Computed values

Zn17Al2 (R-3m); DFT-r2SCAN; conventional cell volume (hexagonal axes) 882.9 Å³; number of atoms in the cell 57
BaPdPt2O6 (Cmmm); r²SCAN+rVV10; unit cell volume (20 atoms) 255.4 Å³
TaMn2 Laves phase; SevenNet-l3i5 (machine-learned potential); unit cell volume (Z = 4) 157.9 Å³; volume per atom 13.16 Å³
Mn2Ga3AlO8 (R-3m); r²SCAN+U; unit cell volume (hexagonal axes, 42 atoms) 443.5 Å³
SrSnSSe (Pmm2); DFT-HSE06; conventional cell volume 113.8 Å³; number of atoms in the cell 4
CsBi5Fe6O17 (C2); r²SCAN+rVV10; cell volume V (Z = 4) 1887 Å³
MnSe (P63/mmc); DFT-HSE06; volume of the unit cell 97.16 Å³; number of formula units Z 2
TiWCo6 (P-6m2); PET-OMat-S (machine-learned potential); volume of the conventional unit cell (Z = 1) 91.94 Å³; volume per atom 11.49 Å³
Ti3Os (Pm-3n); DFT-r2SCAN; unit-cell volume 125.0 Å³; number of formula units Z 2; volume per atom 15.62 Å³
Li4Sr3V2N6 (C2/m); r²SCAN+rVV10; volume of the unit cell (30 atoms) 390.6 Å³; volume per atom 13.02 Å³
ScHfCoCu (F-43m); DFT-PBEsol; unit cell volume (16 atoms) 248.5 Å³; volume per atom 15.53 Å³
Zn8HfGe7Te8O48 (P312); r²SCANh; unit-cell volume (72 atoms) 779.0 Å³
CrS (P63/mmc); MACE-MPA-0 (machine-learned potential) (remark: not the ground state); unit cell volume 57.01 Å³; number of formula units Z 2; volume per atom 14.25 Å³
AgZrSe2 (P-3m1); PET-MAD-S 1.6 (machine-learned potential); volume of the conventional unit cell (4 atoms) 86.35 Å³
YV2Ge2 (I4/mmm); DFT-PBEsol; unit cell volume 168.6 Å³; number of formula units Z 2; volume per atom 16.86 Å³
W9ZnC8 (P-6m2); DFT-r2SCAN; conventional cell volume (Z = 1) 197.8 Å³; volume per atom 10.99 Å³
Ni3Ga4 (P4/mmm); DFT-r2SCAN; unit-cell volume (7 atoms) 91.98 Å³
Sr2TiO3F2 (P4/nmm); DFT-PBEsol; unit-cell volume (16 atoms) 221.5 Å³; volume per atom 13.85 Å³
Bi3AsS6 (Cmc2_1); r²SCAN+rVV10; unit cell volume (Z = 4) 1022 Å³; volume per atom 25.54 Å³
In3Al3SiS8 (P222); DFT-PBEsol; unit cell volume (Z = 1) 345.6 Å³
PbSnO2Se (I4mm); SevenNet-l3i5 (machine-learned potential) (remark: doubtful: it relaxed to a cell whose proportions differ from the given one's by over 8%); conventional cell volume 186.2 Å³; number of atoms in the cell 10
LaAc2O3Br3 (C2/m); DFT-r2SCAN; volume of the conventional unit cell 827.3 Å³; number of formula units Z 4
Na5Ag2Cl7 (I4/mmm); r²SCAN+rVV10; unit cell volume (Z = 2) 597.0 Å³
C20H8Br2Mn2O8S2 (P-1); rVV10; unit cell volume 553.6 Å³; number of atoms in the cell 42